When Nb3Te2 [I4/mmm, tetragonal] ((001) in-plane biaxial strain of +2%) is calculated with rev-vdW-DF2, the lowest zone-centre optic mode frequency (negative when imaginary) is 43.02 1/cm.
When InO3Si [P-31m, trigonal] (at 600 kelvin) is calculated with r2SCAN, the a-axis κ_ph within one 100 nm crystallite is 6.8 W/m·K, the κ_L along b in a single 100 nm grain is 6.8 W/m·K and the c-axis κ_ph within one 100 nm crystallite is 3.1 W/m·K.
We ran r2SCAN on Al2PtRh2Ti2 [R3m, rhombohedral] (superlattice, 1/1 stacking) and found that its mass per unit volume is 8.420 g/cm3, its ⟨d_NN⟩ is 2.554 angstrom, its a is 4.267 angstrom, its unit cell dimension c is 20.66 angstrom, its average distance from Al to its 11 nearest neighbors is 2.783 angstrom and its average distance from Ti to its 11 nearest neighbors is 2.786 angstrom.
We ran rev-vdW-DF2 on Hf3ZrSe3Te5 [P3m1] and found that its volume is 28.0 Å^3/atom.
When HfRh2 [Pnma, orthorhombic] is calculated with r2SCAN, the average Bader charge of Hf is 1.73 e and the average Bader charge of Rh is -0.87 e.
We ran r2SCAN+rVV10 on Hg2Se [C2/c, monoclinic] and found that its volume is 27.2 Å^3/atom.
We ran r2SCAN+rVV10 on Br2Cs2F2Yb [I4/mmm, tetragonal] and found that its electron effective mass for density of states calculations is 0.36 m0, its effective conduction band density of states (300 K) is 5.5e+18 cm⁻³, its energy of the next conduction band above the lowest one is 0.55 eV, its density of states effective mass of holes is 35 m0, its N_v at 300 K is 5.1e+21 cm⁻³ and its ΔE(VB1–VB2) is 0.00 eV.
We ran DD-PBE0 on ordered Mg0.8Zn0.2O [I4/m, tetragonal] and found that its calculated minimum direct energy gap is 6.772 eV.
When zinc pyroarsenate (Zn2As2O7) [C2/m, monoclinic] is calculated with r2SCAN, the number of 2p electrons per oxygen atom in filled states is 5.1 and the band center ε_2p − E_VBM of occupied O states is -2.92 eV.
We ran HSE06 on a substitutional Pr impurity at the Cd site (Pr_Cd) in BeCd2O3 [Cmc2_1, orthorhombic] (remark: further charges may be stable; 4f levels left out) and found that its ε(+/0) − E_v is 2.12 eV and its E_c − ε(+/0) is 0.03 eV.
We ran BSE on r2SCAN on F7PSi [P2_13, cubic] (element: P) and found that its E_CBM − E_peak for the first P K-edge XANES peak (BSE) is 7.0 eV and its P K-edge linear dichroism is 0.00 Mb.
When YAsO3 [R3m] (at 600 K) is calculated with r2SCAN, the force from third-order IFCs as % of that from second-order IFCs at classical thermal displacements is 21, the percent of heat-carrying phonon scattering due to four-phonon processes is 16 and the wave-like tunneling share of κ_L in percent is 6.
When a film of SrAg5(0001) on Ba2TiSi2O8(100) is calculated with r2SCAN+rVV10, the shortest nearest-neighbour distance across the interface is 2.26 angstrom and the interface dipole potential is 0.89 eV.
When SbSe2Ti2 [R-3m, rhombohedral] is calculated with r2SCAN+rVV10, the average Bader charge of Ti is 1.50 e, the average Bader charge of Sb is -1.13 e and the average Bader charge of Se is -0.94 e.
We ran PBEsol on O4SnZr [P-4m2, tetragonal] (superlattice, 1/1 stacking) and found that its volume is 11.4 Å^3/atom.
When olivine-type GeMg2S4 is calculated with HSE06, the calculated minimum direct band gap is 3.59 eV.
We ran r2SCAN on the (0 0 1) surface of tantalum hemicarbide (Ta2C) [Pnma, orthorhombic] (a half layer of Ta termination above C, C and 4 Ta) and found that its Ta surface-atom displacement along the outward normal, referenced to the slab center is -0.13 angstrom.
We ran r2SCAN on the (1 1 0) surface of AlO5Ti2 [Cmc2_1, orthorhombic] and found that its valence band maximum below the vacuum level is 3.86 eV.
When ClI2Li3 [Imm2, orthorhombic] ((001) in-plane biaxial strain of +1.5%) is calculated with r2SCAN, the lowest zone-centre optic mode frequency (negative when imaginary) is 48.00 1/cm, the average ε_∞ is 2.893 and the directionally averaged long-wavelength refractive index is 1.701.
When ordered Ba0.75Ca0.25Se [P4/mmm, tetragonal] is calculated with HSE06, the calculated energy gap is 2.71 eV.
When Mg4PdAg2Au [R-3m] is calculated with r2SCAN, the volume is 17.3 Å^3/atom.
We ran r2SCAN on Al3Co2 [I4/mmm, tetragonal] and found that its density of states at the Fermi level is 0.24 per eV per atom.
When FSn3Sr5 [I4/mcm, tetragonal] is calculated with HSE06, the magnitude of the largest Sn magnetic moment within atomic spheres is 0.11 μB.
When BaIn2Sn6 [Immm] is calculated with r2SCAN, the volume-specific absorption cross-section σ_abs/V of a small sphere in H₂O (400–700 nm) is 10 μm²/μm³ and the volume-specific absorption cross-section σ_abs/V of a small sphere in H₂O (700–1350 nm) is 3.6 μm²/μm³.
We ran r2SCAN+rVV10 on PSrV [P4/nmm, tetragonal] and found that its net spin moment is 0.00 Bohr magnetons per atom.
We ran HSE06 + SOC on GeIrP [Pmn2_1, orthorhombic] and found that its intrinsic Seebeck coefficient at 300 K is 345 uV/K, its intrinsic Seebeck coefficient at 600 K is 186 uV/K and its intrinsic Seebeck coefficient at 900 K is 136 uV/K.
When TlCaUCl6 [P-31c] is calculated with r2SCAN+U, the net spin moment is 0.33 Bohr magnetons per atom.
When Rh4Sb2Sr [I4/mcm, tetragonal] is calculated with r2SCAN+rVV10, the plasma energy along the a direction is 2.13 eV, the b-axis plasma frequency is 2.13 eV, the plasma frequency along the c axis is 2.58 eV and the largest principal value of the plasma frequency tensor is 2.58 eV.
When La3Ag7Si4 [C2/m] is calculated with HSE06, the calculated energy gap is 0.00 eV.
When F6InNaSr [P312, trigonal] (under 2.5 GPa pressure) is calculated with r2SCAN, the a is 5.618 angstrom, the unit cell dimension c is 5.007 angstrom, the mass per unit volume is 4.118 g/cm3, the ⟨d_NN⟩ is 2.127 angstrom, the minimum first-shell distance around Sr is 2.405 angstrom and the maximum first-shell bond length around strontium is 2.405 angstrom.
When orthorhombic dysprosium chromite (at 600 kelvin) is calculated with r2SCAN+U, the lattice thermal conductivity is 4.4 W/m·K, the κ_lat without phonon-isotope scattering is 4.5 W/m·K, the lattice thermal conductivity at a grain size of 100 nm is 3.2 W/m·K, the lattice thermal diffusivity is 1.3 mm²/s, the constant-volume heat capacity is 3.52 MJ/(m³ K) and the heat-capacity-weighted anharmonic phonon linewidth as a percentage of frequency is 3.1.
When MnPd6V [P4/mmm, tetragonal] is calculated with HSE06, the average DOS within approximately ±0.2 eV of the Fermi level is 0.501 states/eV per atom, the electron spin polarization in an energy window around E_F is -44.84 % and the largest local spin magnetic moment μ_spin is 4.497 μB.